Calculated properties

AgGa<sub>8</sub> in I4/mmm by DFT (r2SCAN) -> interband imaginary permittivity ε″ at 3 eV 6.1, interband imaginary permittivity ε″ at 5 eV 1.6
RbAgHfTe<sub>3</sub> in P2<sub>1</sub>/m by hybrid DFT (HSE06) -> calculated direct band gap 0.77 eV, bandgap calculated with spin–orbit coupling (SOC) 0.58 eV
Mg<sub>6</sub>PtAg<sub>2</sub> in P-3m1 by DFT (r2SCAN) -> enthalpy of formation -0.30 eV atom⁻¹
C<sub>23</sub>H<sub>22</sub>O<sub>5</sub> in P1 by r2SCAN+rVV10 shifted to the HSE06 gap -> static index of refraction (electronic only) 1.78, high-frequency dielectric constant ε<sub>∞</sub> 3.18, n(589 nm) 1.85, optical birefringence (λ → ∞) 0.381, birefringence at 589 nm 0.457, V<sub>d</sub> 14
Ag<sub>2</sub>Sn<sub>2</sub>Te<sub>3</sub> in R-3m by derived from perturbation theory for the dielectric response (r2SCAN) -> maximum principal refractive index n<sub>max</sub> 5.49, average Born effective charge of Sn 5.82 e
monolayer h-BN on Td-WTe2 by r2SCAN+rVV10 -> unrelaxed W<sub>sep</sub> 0.255 J/m², interfacial spacing 3.489 Å, contact work function 4.632 eV, E<sub>vac</sub>(with sheet) − E<sub>vac</sub>(without sheet) -0.191 eV
Y<sub>5</sub>InGe<sub>2</sub> in I4/mcm by DFT (r2SCAN) -> μ_0M_s 0.029 T, spin polarization at the Fermi level -20 %
SrTaF<sub>6</sub> in R-3m by DFT (r2SCAN) -> occupation n_5d per Ta atom 2.4, occupied Ta 5d band center relative to the valence band maximum -6.15 eV, occupation n_2p per F atom 5.6, occupied F 2p band center relative to the valence band maximum -7.33 eV
M'-YTaO4 in P2/c, at 300 K by DFT (r2SCAN) -> median phonon MFP for thermal transport 23 nm, median v<sub>g</sub> (heat carriers) 2.9 km/s, median lifetime of the phonons responsible for heat conduction 7.3 ps
BiN<sub>2</sub>F<sub>5</sub> in Immm by r2SCAN and r2SCAN+rVV10 -> maximum polar-mode LO frequency ω<sub>LO</sub> 625 1/cm
SnGe in P-6m2 by WC -> average DOS within approximately ±0.2 eV of the Fermi level 0.057 states/eV per atom
LaCu<sub>4</sub>Si<sub>2</sub> in Cmmm by DFT (r2SCAN) -> compression modulus 118 GPa
K<sub>3</sub>ZnH<sub>5</sub> in I4/mcm by DFT (r2SCAN) -> rms vibrational amplitude of potassium along a single axis at T = 0 K 0.068 Å, rms vibrational amplitude of zinc along a single axis at T = 0 K 0.054 Å, rms vibrational amplitude of hydrogen along a single axis at T = 0 K 0.171 Å
CdHgZn<sub>2</sub>S<sub>4</sub> in Cm, +1.5% [010] uniaxial strain, lateral dimensions fixed by DFT-PBEsol -> lowest Γ-point phonon frequency excluding acoustic modes (imaginary reported as negative) 30.80 1/cm
Ama2 Sr<sub>2</sub>SnS<sub>4</sub>(100) covered by R3m InSe(0001), lattice match 2 by r2SCAN+rVV10 with HSE06 band edges -> valence band step from Sr<sub>2</sub>SnS<sub>4</sub> to InSe 0.169 eV, conduction band step from Sr<sub>2</sub>SnS<sub>4</sub> to InSe -2.29 eV
Ta<sub>2</sub>Ni on diamond(111) by r2SCAN with HSE06 band edges (remark: this method failed its lab check) -> Schottky barrier to the conduction band 3.91 eV, Schottky barrier to the valence band 1.38 eV